Simulation summary

hexagonal Y2NiP2 (P63/mmc)
functional: r²SCAN
colour CIELAB (L*): 70
colour CIELAB (a*): -3
colour CIELAB (b*): 7
colour CIELAB (C*): 8

Cu3Au2Ga (Cmmm)
functional: r²SCAN
colour CIELAB (L*): 84
colour CIELAB (a*): 8
colour CIELAB (b*): 10
colour CIELAB (C*): 13